First-principles data

| Crystal | Space group | Method | Electron mass m* in the basal (ab) plane [m_0] |
|---|---|---|---|
| Na3Mo(PO4)2 | P-3m1 | r²SCAN+U | 2.0 |